First-principles data

PdCu<sub>2</sub>Zn (space group P4/mmm)
functional: r2SCAN meta-GGA
theoretical band gap: 0.00 eV